First-principles data

Ti<sub>4</sub>La<sub>4</sub>SrO<sub>15</sub> in P321 / GGA-PBEsol / unit cell volume 287.5 Å³ / number of formula units Z 1
B2 RuAl in Pm-3m / revTPSS / unit cell volume 26.46 Å³ / number of formula units Z 1 / volume per atom 13.23 Å³